First-principles data

r2SCAN run on ScRuPdAl [No. 99] finished: occupation n_3d per Sc atom = 1.8, occupied Sc 3d band center relative to the Fermi level = -2.38 eV, occupation n_4d per Ru atom = 7.6, occupied Ru 4d band center relative to the Fermi level = -2.23 eV, occupation n_4d per Pd atom = 9.3, occupied Pd 4d band center relative to the Fermi level = -3.76 eV
r2SCAN run on Mn2O2Se [No. 139] finished: occupation n_3d per Mn atom = 5.2, occupied Mn 3d band center relative to the Fermi level = -3.38 eV, occupation n_2p per O atom = 5.2, occupied O 2p band center relative to the Fermi level = -5.36 eV, occupation n_4p per Se atom = 4.2, occupied Se 4p band center relative to the Fermi level = -3.18 eV
r2SCAN run on Ba2In3Ga4Ge [No. 115] finished: occupation n_4p per Ge atom = 2.7, occupied Ge 4p band center relative to the Fermi level = -2.97 eV
r2SCAN run on Ti2AuC [No. 166] finished: occupation n_3d per Ti atom = 2.8, occupied Ti 3d band center relative to the Fermi level = -2.34 eV, occupation n_5d per Au atom = 9.6, occupied Au 5d band center relative to the Fermi level = -4.59 eV, occupation n_2p per C atom = 3.4, occupied C 2p band center relative to the Fermi level = -3.42 eV
r²SCAN+rVV10 run on C32H20Cl4Cu2N2O8 [C2/m] finished: occupation n_2p per N atom = 3.2, occupied N 2p band centre relative to the VBM = -4.76 eV, occupation n_1s per H atom = 0.7, occupied H 1s band centre relative to the VBM = -6.34 eV, occupation n_3d per Cu atom = 9.2, occupied Cu 3d band centre relative to the VBM = -2.37 eV
r2SCAN run on ScAg2Zn6 [No. 71] finished: occupation n_3d per Sc atom = 2.2, occupied Sc 3d band center relative to the Fermi level = -1.75 eV, occupation n_4d per Ag atom = 9.9, occupied Ag 4d band center relative to the Fermi level = -5.20 eV, occupation n_3d per Zn atom = 10, occupied Zn 3d band center relative to the Fermi level = -7.52 eV
r2SCAN run on MgRuZn3 [P2/m] finished: occupation n_4d per Ru atom = 8.1, occupied Ru 4d band center relative to the Fermi level = -2.07 eV, occupation n_3d per Zn atom = 10, occupied Zn 3d band center relative to the Fermi level = -7.62 eV
r2SCAN run on Sr2Ni3PtSb4 [P-4m2] finished: occupation n_5p per Sb atom = 3.8, occupied Sb 5p band center relative to the Fermi level = -3.58 eV
r2SCAN run on Ca2PdGa3 [No. 194] finished: occupation n_4d per Pd atom = 9.3, occupied Pd 4d band center relative to the Fermi level = -3.41 eV, occupation n_4s per Ga atom = 1.2, occupied Ga 4s band center relative to the Fermi level = -6.36 eV, occupation n_4p per Ga atom = 2.6, occupied Ga 4p band center relative to the Fermi level = -2.77 eV
r²SCAN+U run on HgNiCoF6 [No. 163] finished: occupation n_2p per F atom = 5.7, occupied F 2p band centre relative to the VBM = -3.95 eV
r2SCAN run on Pd8Ga [I4/mmm] finished: occupation n_4d per Pd atom = 9.3, occupied Pd 4d band center relative to the Fermi level = -2.50 eV, occupation n_4s per Ga atom = 1.1, occupied Ga 4s band center relative to the Fermi level = -7.31 eV, occupation n_4p per Ga atom = 2.0, occupied Ga 4p band center relative to the Fermi level = -4.02 eV
r²SCAN+U run on BiNi2ScO6 [No. 146] finished: occupation n_6s per Bi atom = 1.0, occupied Bi 6s band centre relative to the VBM = -9.25 eV, occupation n_6p per Bi atom = 1.1, occupied Bi 6p band centre relative to the VBM = -4.61 eV, occupation n_3d per Ni atom = 8.2, occupied Ni 3d band centre relative to the VBM = -2.48 eV
r²SCAN+rVV10 run on W2MoSe2S4 [No. 156] finished: occupation n_3p per S atom = 4.3, occupied S 3p band centre relative to the VBM = -4.22 eV
r2SCAN run on RaBPO5 [P3221] finished: occupation n_2p per B atom = 1.1, occupied B 2p band centre relative to the VBM = -6.33 eV, occupation n_3p per P atom = 1.1, occupied P 3p band centre relative to the VBM = -5.21 eV, occupation n_2p per O atom = 5.1, occupied O 2p band centre relative to the VBM = -3.02 eV
r²SCAN+rVV10 run on Bi3InS6 [P21/m] finished: occupation n_6s per Bi atom = 1.9, occupied Bi 6s band centre relative to the VBM = -10.51 eV, occupation n_6p per Bi atom = 2.2, occupation n_5s per In atom = 0.9, occupied In 5s band centre relative to the VBM = -6.85 eV, occupation n_5p per In atom = 1.6
r2SCAN run on AuScS2 [No. 166] finished: occupation n_5d per Au atom = 9.6, occupied Au 5d band centre relative to the VBM = -2.76 eV, occupation n_3d per Sc atom = 1.6, occupation n_3p per S atom = 4.8, occupied S 3p band centre relative to the VBM = -2.97 eV
r2SCAN run on Hf6RuGa2 [No. 189] finished: occupation n_5d per Hf atom = 3.0, occupied Hf 5d band center relative to the Fermi level = -1.76 eV, occupation n_4d per Ru atom = 7.3, occupied Ru 4d band center relative to the Fermi level = -2.86 eV, occupation n_4s per Ga atom = 1.1, occupied Ga 4s band center relative to the Fermi level = -6.56 eV
r²SCAN+rVV10 run on Y6CS2 [No. 12] finished: occupation n_4d per Y atom = 2.0, occupied Y 4d band center relative to the Fermi level = -1.97 eV, occupation n_2p per C atom = 3.3, occupied C 2p band center relative to the Fermi level = -2.16 eV, occupation n_3p per S atom = 4.6, occupied S 3p band center relative to the Fermi level = -5.22 eV
r²SCAN+rVV10 run on C15H14N2O2S [P-1] finished: occupation n_2p per C atom = 2.7, occupied C 2p band centre relative to the VBM = -5.18 eV, occupation n_1s per H atom = 0.7, occupied H 1s band centre relative to the VBM = -6.18 eV, occupation n_2p per O atom = 4.4, occupied O 2p band centre relative to the VBM = -4.37 eV
r2SCAN run on Fe2NiIr6 [No. 136] finished: occupation n_3d per Fe atom = 6.5, occupied Fe 3d band center relative to the Fermi level = -3.56 eV, occupation n_3d per Ni atom = 8.7, occupied Ni 3d band center relative to the Fermi level = -2.32 eV, occupation n_5d per Ir atom = 7.9, occupied Ir 5d band center relative to the Fermi level = -3.71 eV
r2SCAN run on MgPd6As2 [No. 12] finished: occupation n_4d per Pd atom = 9.3, occupied Pd 4d band center relative to the Fermi level = -2.87 eV, occupation n_4s per As atom = 1.7, occupied As 4s band center relative to the Fermi level = -11.58 eV, occupation n_4p per As atom = 3.5, occupied As 4p band center relative to the Fermi level = -4.75 eV
r2SCAN run on Ba2Mg3InGe4 [No. 115] finished: occupation n_5p per Ba atom = 6.0, occupied Ba 5p band center relative to the Fermi level = -14.00 eV, occupation n_5s per In atom = 1.2, occupied In 5s band center relative to the Fermi level = -6.40 eV, occupation n_5p per In atom = 2.2, occupied In 5p band center relative to the Fermi level = -4.17 eV
r2SCAN run on Ba2Au5Ga3 [No. 72] finished: occupation n_5p per Ba atom = 6.0, occupied Ba 5p band center relative to the Fermi level = -13.73 eV, occupation n_5d per Au atom = 9.7, occupied Au 5d band center relative to the Fermi level = -4.77 eV, occupation n_4s per Ga atom = 1.5, occupied Ga 4s band center relative to the Fermi level = -6.28 eV
r²SCAN+U+rVV10 run on RbAgMnCl4 [No. 11] finished: occupation n_4p per Rb atom = 6.0, occupied Rb 4p band centre relative to the VBM = -9.56 eV, occupation n_4d per Ag atom = 9.9, occupied Ag 4d band centre relative to the VBM = -1.71 eV, occupation n_3d per Mn atom = 5.2, occupied Mn 3d band centre relative to the VBM = -2.87 eV
r2SCAN run on CaFeAl3 [No. 221] finished: occupation n_3d per Fe atom = 7.3, occupied Fe 3d band center relative to the Fermi level = -2.05 eV, occupation n_3p per Al atom = 2.3, occupied Al 3p band center relative to the Fermi level = -2.91 eV
r2SCAN run on HfAuGa [No. 216] finished: occupation n_4p per Ga atom = 2.7, occupied Ga 4p band centre relative to the VBM = -2.40 eV
r2SCAN run on Ag3Zn7Al [No. 156] finished: occupation n_4d per Ag atom = 9.8, occupied Ag 4d band center relative to the Fermi level = -5.39 eV, occupation n_3d per Zn atom = 10, occupied Zn 3d band center relative to the Fermi level = -7.90 eV, occupation n_3p per Al atom = 3.4, occupied Al 3p band center relative to the Fermi level = -4.02 eV
r²SCAN+U run on CaZnNiF6 [No. 102] finished: occupation n_3d per Zn atom = 10, occupied Zn 3d band centre relative to the VBM = -3.00 eV, occupation n_3d per Ni atom = 8.1, occupied Ni 3d band centre relative to the VBM = -1.40 eV, occupation n_2p per F atom = 5.8, occupied F 2p band centre relative to the VBM = -2.62 eV
r2SCAN run on Mg3PdPt2Ga3 [No. 189] finished: occupation n_4p per Ga atom = 2.5, occupied Ga 4p band center relative to the Fermi level = -3.39 eV
r2SCAN run on SrAg9Zn3 [No. 12] finished: occupation n_4d per Ag atom = 9.9, occupied Ag 4d band center relative to the Fermi level = -4.99 eV, occupation n_3d per Zn atom = 10, occupied Zn 3d band center relative to the Fermi level = -7.67 eV
r²SCAN+rVV10 run on claudetite II (As2O3) [P21/c] finished: occupation n_4s per As atom = 1.4, occupied As 4s band centre relative to the VBM = -7.32 eV, occupation n_4p per As atom = 1.7, occupied As 4p band centre relative to the VBM = -4.15 eV, occupation n_2p per O atom = 4.9, occupied O 2p band centre relative to the VBM = -3.71 eV
r2SCAN run on ZrTi2Pd4Sb4 [No. 6] finished: occupation n_5s per Sb atom = 1.6, occupied Sb 5s band center relative to the Fermi level = -10.16 eV, occupation n_5p per Sb atom = 3.6, occupied Sb 5p band center relative to the Fermi level = -3.61 eV